First-principles data

With r²SCAN, we obtain for Al4TiY (#216) a DOS at E_F of 0.34 per eV per atom.

Calculations on Cu9SrGe4 (#140) with r²SCAN yield a DOS at E_F of 0.18 per eV per atom.

With r²SCAN+rVV10, we obtain for CaLa2Bi9 (P4/mmm) a DOS at E_F of 0.53 per eV per atom.

With r²SCAN, we obtain for Ca3Ag2Au2 (Cmmm) a DOS at E_F of 0.45 per eV per atom.

Calculations on Nb4TaSe2S2 (#12) with r²SCAN yield a DOS at E_F of 0.45 per eV per atom.

With r²SCAN, we obtain for Ca2La3Mg2 (Cmmm) a DOS at E_F of 1.06 per eV per atom.

With r²SCAN, we obtain for Au3AgPt (#15) a DOS at E_F of 0.28 per eV per atom.

Calculations on Cr22MoC6 (#225) with r²SCAN yield a DOS at E_F of 0.60 per eV per atom.

With r²SCAN, we obtain for Ag3YCa (#63) a DOS at E_F of 0.65 per eV per atom.

Calculations on GaSc4SiN2 (#187) with r²SCAN yield a DOS at E_F of 0.41 per eV per atom.

Calculations on La4NS3 (#65) with r²SCAN yield a DOS at E_F of 0.43 per eV per atom.

Calculations on Hf3TiRh2 (P4mm) with r²SCAN yield a DOS at E_F of 0.64 per eV per atom.

Calculations on Ga2La2Te (#166) with r²SCAN+rVV10 yield a DOS at E_F of 0.26 per eV per atom.

Calculations on YPbH (P-6m2) with r²SCAN yield a DOS at E_F of 0.22 per eV per atom.

With r²SCAN, we obtain for NiAg2Zn3 (Cmmm) a DOS at E_F of 0.34 per eV per atom.

With r²SCAN, we obtain for Sn3IrLa3Ge2 (#189) a DOS at E_F of 0.59 per eV per atom.

Calculations on NpMnNa2Te4 (#10) with r²SCAN+rVV10 yield a DOS at E_F of 0.35 per eV per atom.

With r²SCAN, we obtain for Pt2IrMg3 (#65) a DOS at E_F of 0.20 per eV per atom.

Calculations on TlAu3Cs4 (#25) with r²SCAN yield a DOS at E_F of 0.38 per eV per atom.

With r²SCAN, we obtain for GaCr6As (#148) a DOS at E_F of 0.21 per eV per atom.

With r²SCAN, we obtain for Sn2Ag2YLa (#156) a DOS at E_F of 0.12 per eV per atom.

Calculations on AlNi8P2 (#71) with r²SCAN yield a DOS at E_F of 0.53 per eV per atom.

Calculations on Ir2NiSe4 (#227) with r²SCAN yield a DOS at E_F of 0.52 per eV per atom.

Calculations on V2TaS6 (#2) with r²SCAN+rVV10 yield a DOS at E_F of 0.14 per eV per atom.